Computed values

| crystal | space group | system | functional | remark | result | lab value |
|---|---|---|---|---|---|---|
| cubic LaO | I-43m | - | r2SCAN+rVV10 | - | volume scaling exponent of the magnetic moment 0.03; bulk modulus of elasticity 75.8 GPa | - |
| rhombohedral Pb₃Sn₂S₂Se₃ | R3m | - | r2SCAN | doubtful: the gap is so narrow that the bands may be inverted | hole effective mass (harmonic mean over directions) 0.083 m_e | - |
| KSbO3-type KBiO₃(110) slab | - | - | r2SCAN | may be polar | specific surface energy 0.66 J/m^2 | - |
| tetragonal Ba₂TeF₂ | I4/mmm | calculated at 300 K | r2SCAN+rVV10 | - | wavenumber below which modes carry 50% of the heat in a polycrystal with 100 nm grains 64 1/cm; wavenumber below which modes carry 90% of the heat in a polycrystal with 100 nm grains 202 1/cm | - |
| rhombohedral GeSe | R-3m | - | HSE06 | - | high-frequency dielectric constant 15.1; refr. index 3.88; Δn 1.539; reflectance in the transparent region below the gap 0.349; electronic part of the polarisability (α_el) 9.34 Å³ per formula unit | GeSe (Pnma): refractive index 4.25 (at 589 nm) |
| trigonal Mg₂In₂S₅ | P-3m1 | - | r2SCAN + spin-orbit coupling | - | r2SCAN gap with SOC 1.65 eV | - |
| cubic CsClO₄ | F-43m | - | r2SCAN | - | highest polar LO phonon frequency 1152 1/cm | - |
| tetragonal BaAuCd₃ | I4mm | - | PET-OMat-S (machine-learned potential) | - | ΔE_f -0.41 eV/atom | - |